Simulation summary

InMgLi<sub>2</sub> in Fm-3m / r2SCAN meta-GGA / volume of the unit cell: 297.3 Å³ / number of formula units Z: 4
Sn<sub>2</sub>BAs in Cmcm / r2SCAN+SOC / unit cell volume (Z = 4): 330.3 Å³
Pb8Se7Te in C2/m / PET-OMAD-S (machine-learned potential) / volume of the unit cell: 929.5 Å³ / number of formula units Z: 2
B20 RuGe in P2<sub>1</sub>3 / DFT (PBEsol) / unit cell volume (Z = 4): 112.6 Å³ / volume per atom: 14.08 Å³
C26H26I2N2S3 in P-1 / rVV10 / cell volume: 1280 Å³ / number of formula units Z: 2
Pb6S5Se in P-3m1 / DFT (PBEsol) / volume of the unit cell: 313.7 Å³ / number of atoms in the cell: 12
Mg<sub>2</sub>PbSiBi<sub>4</sub> in I-4 / r2SCAN meta-GGA / unit-cell volume: 578.5 Å³ / number of formula units Z: 2 / volume per atom: 36.16 Å³
Ni<sub>4</sub>PdPt<sub>3</sub> in P4mm / EAM (force field) / cell volume: 101.6 Å³ / number of formula units Z: 1
Sn<sub>2</sub>In<sub>3</sub>CoSc<sub>3</sub> in P-62m / r2SCAN meta-GGA / unit cell volume (Z = 1): 193.5 Å³ / volume per atom: 21.50 Å³
Pb<sub>2</sub>AgRbCl<sub>7</sub> in I-4m2 / r2SCAN+rVV10 / conventional cell volume: 644.2 Å³ / number of atoms in the cell: 22
Cu<sub>2</sub>Ir<sub>4</sub>TiZr in P4/mmm / r2SCAN meta-GGA / volume of the conventional unit cell: 230.7 Å³ / number of formula units Z: 2
VAlC<sub>2</sub> in P3m1 / PET-OMat-S (machine-learned potential) / cell volume V: 90.81 Å³ / number of formula units Z: 2
NbGaO<sub>4</sub> in C2/m / DFT (PBEsol) / cell volume: 298.8 Å³ / number of atoms in the cell: 24 / volume per atom: 12.45 Å³
V<sub>2</sub>Pb<sub>3</sub>Ge<sub>4</sub>O<sub>14</sub> in P321 / PBE+U / unit-cell volume: 323.8 Å³ / number of formula units Z: 1
ZnSiO<sub>3</sub> in Amm2 / MACE-MPA-0+D3(BJ) (machine-learned potential) / unit-cell volume (Z = 2): 132.2 Å³
Nb<sub>2</sub>S<sub>3</sub>Te in P3m1 / PBE+D3(BJ) / cell volume: 120.9 Å³ / number of formula units Z: 1
AgSeF<sub>6</sub> in Fm-3m / r2SCAN meta-GGA / unit cell volume (Z = 4): 569.9 Å³
Ti<sub>2</sub>SiGeO<sub>8</sub> in Imm2 / r2SCAN meta-GGA / unit-cell volume (24 atoms): 228.1 Å³
MoZnF<sub>6</sub> in C2/m / r2SCAN+U+rVV10 / cell volume: 202.7 Å³ / number of formula units Z: 2 / volume per atom: 12.67 Å³
Nb<sub>3</sub>Se<sub>5</sub>Cl<sub>7</sub> in P2<sub>1</sub>/m / r2SCAN+D4 / unit-cell volume: 765.9 Å³ / number of atoms in the cell: 30 / volume per atom: 25.53 Å³
Bi<sub>2</sub>Ge<sub>3</sub>O<sub>9</sub> in P6<sub>3</sub>/m / HSEsol / unit cell volume: 411.9 Å³ / number of atoms in the cell: 28
YSeF in P-6m2 / r2SCAN meta-GGA / conventional cell volume: 54.80 Å³ / number of formula units Z: 1 / volume per atom: 18.27 Å³
CeCs<sub>2</sub>I<sub>6</sub> in P-3m1 / PET-OMat-S (machine-learned potential) / unit cell volume (Z = 1): 453.4 Å³ / volume per atom: 50.37 Å³
Ga<sub>2</sub>In<sub>2</sub>N<sub>3</sub>Sb in Pm / HISS / cell volume (8 atoms): 132.9 Å³